Compound	Symmetry	Functional	Result
FeCu2Al4	I4/mmm, tetragonal	r2SCAN	formation energy from the elements -0.21 eV per atom
MgCu3(100) surface	Pmmn, orthorhombic	r2SCAN	work function φ 4.33 eV
Heusler Rh2CuSn	Fm-3m, cubic	r2SCAN	pressure coefficient of the highest-frequency mode 2.4 cm-1/GPa; Grüneisen parameter γi of the highest-wavenumber mode 2.30; minimum mode Grüneisen parameter γ_min (ω ≥ 50 cm-1) 2.24; B 199 GPa
Sc8FeBi2	Immm, orthorhombic	r2SCAN	magnitude of the spin contribution to the iron magnetic moment in the presence of SOC 0.62 μ_B